Simulation summary

r2SCAN predicts that hexagonal AlTa2ZrC2 [P63/mmc] has a volume of the unit cell of 167.0 Å³ and a number of formula units Z of 2.
MS0 predicts that Hf2Ge [I4/mcm] has a volume of the unit cell (12 atoms) of 225.0 Å³ and a volume per atom of 18.75 Å³.